First-principles data

When MnCo4Ga3 (space group Pmmm) (+1.6% biaxial strain in the (100) plane) is calculated with DFT (r2SCAN) (remark: doubtful), the magnetization M is 0.63 μB per atom.
When the (11-20) surface plane of KPrS2 (space group R-3m) (d_slab = 4.1 Å) is calculated with DFT (r2SCAN), the magnetization M is 0.50 μB per atom.
We ran r²SCAN0 on Ag8Bi7MoF32 (space group C2/m) (remark: the magnetic order is undecided) and found that its magnetization M is 0.06 μB per atom.
When NH4NaNi3(P2O7)2·2H2O (space group C2/c) is calculated with r²SCAN+U, the magnetization M is 0.00 μB per atom.
We ran DFT (r2SCAN) on Fe3Ni (space group P4/mmm) and found that its magnetization M is 2.32 μB per atom.
We ran DFT (r2SCAN) on Pa2HfSiN2 (space group P63/mmc) and found that its magnetization M is 0.00 μB per atom.
We ran r²SCAN+rVV10 on HfGe2N4 (space group P-3m1) and found that its magnetization M is 0.00 μB per atom.
We ran r²SCAN+rVV10 on Ba8GaN2 (space group C2/m) and found that its magnetization M is 0.00 μB per atom.